Simulation summary

Task: estimate the r2SCAN+rVV10 result for Ge1 Mg1 Te2 (R-3m).
Answer: calculated band gap 0.4 eV

Task: estimate the PBEsol result for B1 Se1 Ti1 Zr1 (P-6m2) (with the lattice vectors of ZrTiCSe).
Answer: calculated band gap 0.0 eV

Task: estimate the GW (G₀W₀@r2SCAN) result for corundum-type Mg4Ta2O9 (start: r²SCAN).
Answer: calculated band gap 6.9 eV

Q: What does HSE06 give for P1 Rh1 Se1 (P2_13)?
A: The calculated band gap is 1.9 eV.